Crystal	Symmetry	Functional	Share of the lattice thermal conductivity that is tunnelling between modes at 300 K by the Boltzmann equation in r2SCAN [%]	Ratio of the best direction's lattice thermal conductivity to the worst's at 300 K by the Boltzmann equation in r2SCAN	Lattice thermal conductivity in its worst direction at 300 K by the Boltzmann equation in r2SCAN [W/(m K)]	Mean width of the phonons, as a share of their frequency, at 300 K by the Boltzmann equation in r2SCAN [%]	Mean lattice thermal conductivity at 300 K by the Boltzmann equation in r2SCAN [W/(m K)]
LiZr2N3	Cmcm	Boltzmann equation in r²SCAN	2.59	2.10	10.12	1.74	13.97
tetragonal copper mercury gallium sulfide CuHg2GaS4	No. 82	Boltzmann equation in r²SCAN+rVV10	11.91	1.21	0.75	3.62	0.86